orthorhombic Rb₂HfS₃ (Cmcm) | r2SCAN+rVV10 | E_f -1.7 eV/atom
hexagonal carbon(0001) on tetragonal thallium indium ditelluride (100) | r2SCAN+rVV10 with HSE06 band edges (remark: this method failed a lab check: a barrier's change between two metals on one substrate) | φ_Bn 0.0114 eV | φ_Bp 0.901 eV